First-principles data

Mo3BaSe3 (space group #176) was studied in DFT-r2SCAN, where its volume of the conventional unit cell equals 318.1 Å³ and its number of atoms in the cell equals 14. Within DFT-r2SCAN, Al3Zr2Ge (space group #25) is found to have a cell volume (Z = 1) of 108.5 Å³. Cd3PI3 (space group #25) was studied in r2SCAN+rVV10, where its unit-cell volume equals 246.4 Å³ and its number of atoms in the cell equals 7. Within DFT-PBEsol, NbLaB4 (space group #191) is found to have a unit cell volume of 65.70 Å³, a number of atoms in the cell of 6 and a volume per atom of 10.95 Å³. sodium hexafluoroscandate (space group #225) was studied in DFT (LDA), where its volume of the unit cell (Z = 4) equals 542.2 Å³. SnZnSe2 (space group I-42d) was studied in WC, where its unit cell volume equals 402.2 Å³ and its number of formula units Z equals 4. Ba2PtCu (space group P21/m) was studied in DFT-r2SCAN, where its conventional cell volume equals 246.7 Å³ and its number of atoms in the cell equals 8. Within DFT-r2SCAN, Pb2SSe (space group #123) is found to have a unit cell volume of 111.5 Å³ and a number of formula units Z of 1. Os2ZrSc (space group #225) was studied in DFT-r2SCAN, where its unit cell volume (Z = 4) equals 270.9 Å³. Within SevenNet-l3i5 (machine-learned potential), CoPtIr2Si4 (space group #6) is found to have a cell volume (8 atoms) of 113.1 Å³. AlY2CaN (space group #123) was studied in DFT-r2SCAN, where its volume of the unit cell equals 110.4 Å³ and its number of atoms in the cell equals 5. Within DFT-r2SCAN, Li3Sc2US6 (space group C2/m) is found to have a volume of the unit cell of 460.3 Å³, a number of formula units Z of 2 and a volume per atom of 19.18 Å³. Within BEEF-vdW, NbRuFeIn (space group F-43m) is found to have a cell volume V (16 atoms) of 248.5 Å³. Within PET-MAD-S 1.6 (machine-learned potential), ZnHg3SeTe3 (space group #25) is found to have a unit-cell volume of 257.5 Å³ and a number of formula units Z of 1. Within MACE-MPA-0 (machine-learned potential), In4PN3 (space group P-43m) is found to have a unit cell volume (Z = 1) of 144.1 Å³. Within DFT-r2SCAN, Pt7CdSb2 (space group I4/mmm) is found to have a volume of the unit cell of 360.4 Å³, a number of atoms in the cell of 20 and a volume per atom of 18.02 Å³.